Simulation summary

Calculations on the (Sn_In + O_P) complex in zinc-blende indium monophosphide [No. 216] with HSE06 yield a metastable transition level ε(+2/+1) measured from the VBM of 0.57 eV, a metastable transition level ε(+2/+1) measured down from the CBM of 0.78 eV, a metastable transition level ε(+1/0) measured from the VBM of 0.42 eV and a metastable transition level ε(+1/0) measured down from the CBM of 0.93 eV.
With r2SCAN, we obtain for Sc2Pt9Sb [P4/mmm] a CIE L* of 81, a CIELAB a* (+ red, − green) of -3, a b* (CIELAB color) of -2 and a C* (CIELAB color) of 4.
With r2SCAN+U, we obtain for FeRhTeO6 [No. 102] a shortest Te–O distance of 1.94 Å, a shortest Fe–O distance of 1.98 Å and a shortest Rh–O distance of 2.02 Å.
Calculations on CaRhCoP2 [No. 119] (+0.75% biaxial strain parallel to (100)) with PBEsol yield a magnetic moment of 0.1 μB per atom.
Calculations on CdGa3SiP5 [No. 20] with r2SCAN yield an incompressibility of 85 GPa.
With HSE06, we obtain for K5Pu3O12 [No. 189] a computed band gap in one spin channel of 3.79 eV.
Calculations on BiZnInS4 [No. 74] with r2SCAN + spin-orbit coupling (remark: The undoped crystal's own electrons and holes change the coefficient by 10 μV/K or more up to 10¹⁹ per cm³ at 900 K, and the second set's often at heavier doping and lower temperature too. Those values hang on the gap, and on giving electrons and holes the same relaxation time. r2SCAN usually makes a gap too narrow. HSE06 gives these bands a gap of 1.20 eV) yield a S_undoped(600 K) with DOS scattering of -652 μV/K and a S_undoped(900 K) with DOS scattering of -427 μV/K.
With N12, we obtain for Y3AlN [Pm-3m] a Poisson's ratio from the Hill-averaged bulk and shear moduli of 0.209, a longitudinal sound velocity vl (polycrystalline) of 6.260 km s⁻¹, a S-wave velocity of the polycrystalline material of 3.796 km s⁻¹ and an elastic Debye temperature θD of 452.0 K.
With r2SCAN+rVV10, we obtain for C7H7CeN2O8 [No. 2] a basal spacing of the crystal of 6.18 Å and a min. interlayer contact length of 1.70 Å.
Calculations on FeCoGaAl [No. 119] with r2SCAN yield an average spin moment per Fe atom including induced moments of 1.97 Bohr magnetons and an average spin moment per Co atom including induced moments of 0.57 Bohr magnetons.
Calculations on BaAgTeF(101) surface [No. 129] (Ba-terminated, with AgF beneath, from the bulk band edges) with r2SCAN+rVV10 yield a surface electron affinity of 1.0 eV.
Calculations on TiCuB [No. 164] with HSE06 (remark: doubtful: the average over energy may be far from the value at the Fermi level itself, and can even change the other way) yield a density of states N(E) averaged over approximately EF ± 0.2 eV of 0.304 states/eV per atom.
With HSE06 + spin-orbit coupling, we obtain for hole carriers in Ba7Bi4O [No. 12] a maximum power factor per unit relaxation time (PF/τ) at 300 K of 6.2 ×10¹⁰ W/(m K² s), a maximum power factor per unit relaxation time (PF/τ) at 600 K of 6.2 ×10¹⁰ W/(m K² s) and a maximum power factor per unit relaxation time (PF/τ) at 900 K of 5.7 ×10¹⁰ W/(m K² s).
Calculations on a random alloy of Co2Fe0.5Mn0.5Al [Fm-3m] with r2SCAN yield an average nearest-neighbor distance d(Co–Fe) of 2.44 Å and an average nearest-neighbor distance d(Co–Mn) of 2.46 Å.
Calculations on C6H6O6U [Pnnm] with r2SCAN+rVV10 yield a principal EFG component Vzz at the U site of 103 ×10²¹ V/m² and a η of the EFG at U of 0.10.
With r2SCAN, we obtain for Sc15MgC8 [No. 156] an atomic volume of 18 Å³/atom.